[r2SCAN] ZnAl10O16 (R3m) (remark: signs depend on the cell's orientation): frequency-doubling coefficient d33 = -0.19 pm/V, frequency-doubling coefficient d31 = 0.02 pm/V, frequency-doubling coefficient d22 = 0.02 pm/V
[r2SCAN] Mg1 O3 Zn2 (Imm2, no. 44) (remark: signs depend on the cell's orientation): frequency-doubling coefficient d31 = -5.64 pm/V, frequency-doubling coefficient d32 = 5.18 pm/V, frequency-doubling coefficient d33 = -0.35 pm/V
[r2SCAN] O5 Se1 W1 (Cc, no. 9) (remark: signs depend on the cell's orientation): frequency-doubling coefficient d11 = -17.6 pm/V, frequency-doubling coefficient d13 = -9.06 pm/V, frequency-doubling coefficient d33 = 1.76 pm/V, frequency-doubling coefficient d31 = -1.43 pm/V, frequency-doubling coefficient d12 = -0.76 pm/V, frequency-doubling coefficient d32 = -0.42 pm/V
[r2SCAN] ordered ZnTe0.5S0.5 (Cm, no. 8) (remark: signs depend on the cell's orientation): frequency-doubling coefficient d11 = 29.8 pm/V, frequency-doubling coefficient d32 = -21.5 pm/V, frequency-doubling coefficient d13 = -15.2 pm/V, frequency-doubling coefficient d33 = 12.7 pm/V, frequency-doubling coefficient d31 = 12.1 pm/V, frequency-doubling coefficient d12 = -9.57 pm/V